Simulation summary

With r2SCAN's bands fitted to HSE06's (with spin-orbit coupling), we obtain for AgCu₂Sc₃Se₆ (space group C2/m, monoclinic) an energy gap Eg of the band structure used, at the HSE06+SOC level of 1.62 eV. Calculations on Sr₂YCu₃O₇ (space group Pmmm, orthorhombic) with r2SCAN yield an EFG Vzz (Sr) of 5.31 ×10²¹ V/m², a Sr quadrupolar asymmetry parameter ηQ of 0.86, an absolute value of the nuclear quadrupole coupling constant of strontium of 39.2 MHz, a highest nuclear quadrupole resonance frequency of strontium of 6.12 MHz, an EFG Vzz (Y) of -3.69 ×10²¹ V/m² and an Y quadrupolar asymmetry parameter ηQ of 0.27. With r2SCAN, we obtain for a neutral vacant O site in Sr₃YRhO₆ (space group R3̄c, rhombohedral) (O-rich conditions) a formation energy before relaxation of 5.38 eV and a net magnetic moment change Δμ of 0.0 μB. Calculations on Ta₄TiAl₃ (space group Fmmm, orthorhombic) (constrained to the Zr₄TiAl₃ lattice) with optB88-vdW yield an electronic DOS in a window of about ±0.2 eV centered on the Fermi energy of 1.083 states/eV per atom. With r2SCAN, we obtain for MoCrNiRh (space group Pmmm, orthorhombic) a reflectance (λ = 450 nm) of 67 %, a reflectance (λ = 550 nm) of 66 %, a reflectance (λ = 633 nm) of 65 % and a reflectance (λ = 650 nm) of 65 %. With r2SCAN, we obtain for TaAuAl (space group I4mm, tetragonal) a ħω_p of 4.34 eV, an RMS Fermi velocity of 4.51 ×10⁵ m/s, a ρ0 × λ of 13.0 ×10⁻¹⁶ Ω m², a plasma frequency along the direction where it is lowest of 3.23 eV, a ħω_p (max) of 4.80 eV and a ρ × λ (best axis) of 10.6 ×10⁻¹⁶ Ω m². Calculations on P substituting for C in Al₅C₃N (space group P6₃mc, hexagonal) (Wyck. 2a, frac. coords. 0 0 0.35, most defect-favoring growth limit) with r2SCAN with HSE06 band edges yield a formation energy at the VBM for charge state +1 of 0.86 eV, a formation energy at the VBM for charge state 0 of 2.48 eV and a formation energy at the VBM for charge state -1 of 4.57 eV. Calculations on NaYP₂S₆ (space group C2, monoclinic) with r2SCAN+rVV10 yield a D_calc of 2.58 g cm⁻³, an E_hull (compound itself excluded from the hull) of 47 meV atom⁻¹ and a cohesive energy of the solid of 4.14 eV per atom.